Computed values

According to r2SCAN+rVV10, a beryllium oxide (11-20) [P63mc]/silver(100) [Fm-3m] stack (remark: an idealized interface; this method failed its lab check) has a relaxed-ion interfacial 1/C of 2.1 m²/F and an extra SiO₂-equivalent thickness with electronic and lattice screening of 0.7 Å.
According to r2SCAN+rVV10, an aluminum fluoride (10-14) [R-3c]/aluminum(110) [Fm-3m] stack (remark: an idealized interface; this method failed its lab check) has a relaxed-ion interfacial 1/C of -0.7 m²/F and an extra SiO₂-equivalent thickness with electronic and lattice screening of -0.2 Å.